Calculated properties

Q: What does PBE+D3 give for Ca1 Fe1 O6 Si2 [C2/c]?
A: The unit-cell volume is 447.2 Å³, the number of formula units Z is 4 and the volume per atom is 11.18 Å³.

Q: What does r2SCAN give for Al1 Ga5 P4 Sb2 [Pmm2]?
A: The volume of the unit cell is 274.8 Å³, the number of atoms in the cell is 12 and the volume per atom is 22.90 Å³.

Task: estimate the r2SCAN+D3(BJ) result for Nb1 Pt2 Se6 [C2/m].
Answer: conventional cell volume (18 atoms) 408.4 Å³

Q: What does LDA give for Ru3 Si2 Y1 [P6/mmm]?
A: The unit cell volume (6 atoms) is 93.15 Å³.

Q: What does r2SCAN give for dysprosium chromate(V) [I4₁/amd]?
A: The unit cell volume is 314.2 Å³ and the number of atoms in the cell is 24.

Q: What does optPBE-vdW give for Ru3 Ta1 [Pm3̄m]?
A: The volume of the unit cell is 59.66 Å³, the number of atoms in the cell is 4 and the volume per atom is 14.92 Å³.

Task: estimate the HSE06 result for O8 Sn1 Ti3 [P2/m].
Answer: unit cell volume (12 atoms) 128.6 Å³

Q: What does r2SCAN+rVV10 give for 6R-tantalum disulphide?
A: The unit cell volume (hexagonal axes, Z = 6) is 348.7 Å³ and the volume per atom is 19.37 Å³.

Q: What does HSE06 give for Gadox (gadolinium oxysulphide)?
A: The cell volume (5 atoms) is 85.77 Å³.

Task: estimate the r2SCAN+rVV10 result for Al1 Cs3 P2 [C2/m].
Answer: conventional cell volume 911.0 Å³ and number of atoms in the cell 24

Q: What does r2SCAN give for Ni2 P1 Sn1 [Pnma]?
A: The cell volume is 232.0 Å³, the number of formula units Z is 4 and the volume per atom is 14.50 Å³.

Q: What does PBE give for MgRuSb2 [R3m]?
A: The unit cell volume (hexagonal axes) is 303.1 Å³ and the number of atoms in the cell is 12.